Simulation summary

Compound & System & Method & Remark & Result \\
\hline
a-In–Ga–Zn–O (14.3 at.% In, 14.3 at.% Ga, 14.3 at.% Zn and 57.1 at.% O) & indium vacancy, mean over sites, Fermi level at the valence band's top, against tetragonal In & r2SCAN & the same calculation in HSE06 failed its lab check; a learned potential made the glass & formation energy (charge -1) 7.07 eV; formation energy (charge -2) 8.20 eV; formation energy (charge -3) 9.00 eV \\
a-Al–Mg–O (28.6 at.% Al, 14.3 at.% Mg and 57.1 at.% O) & antimony replacing aluminum, site-mean value, ε$_{F}$ = 0 at VBM, reference phases: antimony (rhombohedral), aluminum (fcc) & r2SCAN & the same calculation in HSE06 failed its lab check; a learned potential made the glass & formation energy (charge +2) 2.91 eV; formation energy (charge +1) 4.66 eV; formation energy (charge 0) 5.74 eV; formation energy (charge -1) 9.75 eV \\